DFT results

Cd2HgTe3 (Pmn21); GGA-PBEsol; unit cell volume (Z = 2) 411.3 Å³
AlGdSi (P-6m2); r²SCAN; unit cell volume 61.35 Å³; number of atoms in the cell 3
Sc2Co3Ga (R-3m); GGA-PBEsol; unit cell volume (hexagonal axes) 247.1 Å³; number of atoms in the cell 18; volume per atom 13.73 Å³
C₂UV (Pnma); r²SCAN; unit cell volume (Z = 4) 190.2 Å³
Au₂Re₂TaTi₂ (I4/mmm); r²SCAN; unit cell volume 224.7 Å³; number of formula units Z 2
ordered Ta₀.₅Nb₀.₅Mo (P2/m); r²SCAN; unit cell volume (4 atoms) 66.69 Å³
Hg₄SSe₃ (C2/m); MACE-MPA-0 (machine-learned potential); unit cell volume 384.4 Å³; number of formula units Z 2
LaNa₂S₄Y (R-3m); r2SCAN+rVV10; unit cell volume (hexagonal axes) 569.3 Å³; number of formula units Z 3
ZnSe (zinc monoselenide) (P6₄22); SCAN; unit cell volume (6 atoms) 122.6 Å³; volume per atom 20.43 Å³
C₂CoTa₄ (Cmcm); r²SCAN; unit cell volume (28 atoms) 369.9 Å³
BeCd4SeTe4 (Imm2); HSE06; unit cell volume 622.5 Å³; number of formula units Z 2
C₂Ti₂V (R-3m); HSE06; unit cell volume (hexagonal axes, 15 atoms) 168.0 Å³; volume per atom 11.20 Å³
NaLi3C2O6 (C2/m); MACE-MPA-0 (machine-learned potential); unit cell volume 298.5 Å³; number of atoms in the cell 24; volume per atom 12.44 Å³
MoN₄Ta₃ (P2/m); GGA-PBEsol; unit cell volume 83.13 Å³; number of atoms in the cell 8
Mo4SiCN2 (Pmm2); rMS-RPBEl; unit cell volume 91.16 Å³; number of formula units Z 1; volume per atom 11.40 Å³
AsCd₄I₅ (P3m1); r2SCAN+rVV10; unit cell volume 350.6 Å³; number of atoms in the cell 10
HfN₆Sc₅ (C2/m); r²SCAN; unit cell volume 273.1 Å³; number of formula units Z 2; volume per atom 11.38 Å³
Au₂La (Imma); r2SCAN+rVV10; unit cell volume 282.5 Å³; number of formula units Z 4
MnNbPt₂ (P4/mmm); GGA-PBEsol; unit cell volume 58.46 Å³; number of atoms in the cell 4
Cu₃NdSSe₂ (Pnma); HSE06+D3; unit cell volume 509.6 Å³; number of atoms in the cell 28
CoF₆Fe (P2₁/c); r2SCAN+U; unit cell volume (16 atoms) 203.5 Å³
rock-salt germanium(II) sulfide; GGA-PBEsol; unit cell volume (8 atoms) 151.9 Å³
IrW3O8 (Immm); r²SCAN; unit cell volume 266.8 Å³; number of formula units Z 2; volume per atom 11.12 Å³
TlAsF4 (C2); GGA-PBEsol; unit cell volume 226.5 Å³; number of atoms in the cell 12; volume per atom 18.88 Å³
AgBaCaIrN (Imma); LDA; unit cell volume 418.7 Å³; number of formula units Z 4
Al₂BN₃ (Cmc2₁); LDA; unit cell volume 205.5 Å³; number of formula units Z 4
TaNi2Cu (Pmmn); GGA-PBEsol; unit cell volume (Z = 2) 97.68 Å³; volume per atom 12.21 Å³
NbO₄Sb (P-4m2); MACE-MPA-0 (machine-learned potential); unit cell volume 73.67 Å³; number of atoms in the cell 6; volume per atom 12.28 Å³
inverse perovskite InLa₃N; GGA-PBEsol; unit cell volume 131.9 Å³; number of formula units Z 1; volume per atom 26.39 Å³
TaMoN2 (Imm2); SevenNet-0 (machine-learned potential); unit cell volume (Z = 2) 86.40 Å³
ordered Zr₃Mo₀.₅W₁.₅ (Amm2); SG4; unit cell volume 383.0 Å³; number of atoms in the cell 20; volume per atom 19.15 Å³
AuFeO₆Sr₂ (C2/m); r2SCAN+U; unit cell volume 246.4 Å³; number of formula units Z 2